C5H6N4O (space group P21); RS-DDH; theoretical band gap: 4.7 eV
chalcopyrite ZnSiP2 (space group I-42d), at 600 K; DFT-r2SCAN; median free path (heat carriers): 220 nm; median speed (heat carriers): 3.6 km/s; median lifetime (heat carriers): 50 ps
Au5Sn (space group R32); DFT-r2SCAN; highest mode slope: 3.3 cm-1/GPa; highest mode Gruneisen parameter: 3.20; least Gruneisen parameter of modes from 50 cm-1: 3.2; bulk modulus: 129 GPa
CaRhAsO6 (space group P-31c); DFT-r2SCAN; mean spins with what they induce (Rh): 1.99 μB
Y3Mg3CuAuGa (space group P-6); DFT-r2SCAN; field gradient Vzz (Cu): 1.36 ×10²¹ V/m²; field gradient's asymmetry (Cu): 0.00; quadrupole coupling size (Cu): 7.22 MHz; highest NQR line (Cu): 3.61 MHz; field gradient Vzz (Ga): 2.54 ×10²¹ V/m²; field gradient's asymmetry (Ga): 0.00
Ni3RhTe8 (space group C2/m); r2SCAN+rVV10; unscreened plasma energy of free electrons: 3.61 eV; least unscreened plasma energy over polarisations: 3.18 eV; lowest plasmon: 18.53 eV; plasmonic quality −ε1/ε2 at 633 nm: 0.35; sunlight absorbed by an opaque piece: 37 %; daylight through a 10 nm film: 23 %
Ta–Hf–Sc–O glass (12.1 at.% Ta, 11.8 at.% Hf, 8.9 at.% Sc and 67.2 at.% O); r2SCAN+rVV10 (remark: a learned potential made the glass); harmonic heat capacity (500 K): 0.383 J/(g K); harmonic heat capacity (600 K): 0.396 J/(g K)
RhZnGa2 (space group Cmcm); DFT-r2SCAN; width of hyperbolic range: 0.00 eV; mean interband ε2 from 800 to 2500 nm: 24
AuCu3-type YTl3 (space group Pm-3m); DFT-r2SCAN; formation energy: -0.3 eV/atom
GaInAsBi (space group P3m1); DFT-r2SCAN; lowest optical phonon at the zone centre (negative if imaginary): 20.47 cm⁻¹
CaSn2Se3(010) surface (space group C2/m), 19.0 Å film; r2SCAN+rVV10; surface electron affinity: 4.5 eV
ordered ZnSe0.5S0.5 (space group R3m), lithium substitutional on zinc, site 3a at 0 0 0.49, in the growth that favours it most; r2SCAN with HSE06 band edges; formation energy with Fermi level at valence band top (charge +1): 1.74 eV; formation energy with Fermi level at valence band top (charge 0): 0.99 eV; formation energy with Fermi level at valence band top (charge -1): 1.09 eV
TiRh5Ga4 (space group P4/mmm); DFT-r2SCAN; colour CIELAB (L*): 75; colour CIELAB (a*): -2; colour CIELAB (b*): 2; colour CIELAB (C*): 3
BaAg2 (space group P6/mmm); DFT-r2SCAN; field gradient Vzz (Ba): -0.32 ×10²¹ V/m²; field gradient's asymmetry (Ba): 0.00; quadrupole coupling size (Ba): 1.83 MHz; highest NQR line (Ba): 0.913 MHz; field gradient Vzz (Ag): 8.61 ×10²¹ V/m²; field gradient's asymmetry (Ag): 0.00
ZnTi(BO3)2 (space group P21/c), praseodymium substitutional on zinc; r2SCAN with HSE06 band edges (remark: further charges may be stable); zero phonon line (hole capture at charge 0): 3.46 eV; relaxation energy (hole capture at charge 0): 0.82 eV; mean phonon energy (hole capture at charge 0): 101 meV; classical barrier to nonradiative capture (hole capture at charge 0): 2.15 eV; emission peak if radiative (hole capture at charge 0): 2.65 eV; emission width at 300 K (hole capture at charge 0): 0.69 eV
Cs2Ce3S6 (space group C2/m); r2SCAN+rVV10; mean Bader charge (Cs): 0.82 e; mean Bader charge (Ce): 1.94 e; mean Bader charge (S): -1.24 e
ZrCuGeAs (space group P4/nmm); DFT-r2SCAN; electron phonon coupling lambda: 0.15; three lowest branches share of lambda: 8 %; superconducting temperature: 0.00 K; superconducting temperature anisotropic: 0.00 K; Sommerfeld coefficient with phonon enhancement: 1.3 mJ/(K² mol of formula units); states of both spins at Fermi level: 0.12 per eV per atom
PdSe (palladium(II) selenide) (space group P42/m); DFT-r2SCAN; vibrational free energy (50 K): 30 meV/atom; vibrational free energy (100 K): 26 meV/atom; vibrational free energy (200 K): 6 meV/atom; vibrational free energy (298 K): -24 meV/atom; vibrational free energy (600 K): -161 meV/atom; vibrational free energy (1000 K): -402 meV/atom
Tl2CeS3 (space group C2/m); r2SCAN+rVV10; bulk modulus: 41 GPa
Ti2VS4 (space group C2/m); DFT-r2SCAN; bulk over shear modulus: 1.34; longitudinal sound speed: 6.51 km/s; transverse sound speed: 3.98 km/s; mean sound speed: 4.39 km/s; Debye temperature: 508 K; minimum lattice thermal conductivity: 1.2 W/(m K)
Ti2O3F (space group Pmn21); r2SCAN+U; electrons per atom (filled shells, Ti 3d): 2.0; band centre from the Fermi level (filled shells, Ti 3d): -5.04 eV; electrons per atom (filled shells, O 2p): 4.9; band centre from the Fermi level (filled shells, O 2p): -5.26 eV; electrons per atom (filled shells, F 2p): 5.6; band centre from the Fermi level (filled shells, F 2p): -7.36 eV
SrCdF4 (space group I41/a); DFT-r2SCAN (remark: without LO-TO splitting); highest zone-center phonon frequency: 376 cm-1
Ti3Ni (space group P4/mmm); rMS-RPBEl; density of states within about 0.2 eV of the Fermi level: 1.163 states/eV per atom; mean Fermi velocity: 2.245 10⁵ m/s
MgHf2S4 (space group Fd-3m); DFT-r2SCAN; density: 5.74 g/cm³; energy above competing phases: 88 meV/atom; cohesive energy: 5.40 eV/atom; states at Fermi level: 0.43 per eV per atom